Calculated properties

[PET-MAD-S 1.6 (machine-learned potential)] Sr2CdSb2 in Cmc2_1, uniaxially strained by -0.5% along [001]: lowest optical-branch frequency at the BZ center (negative for an imaginary mode) = 50.16 cm-1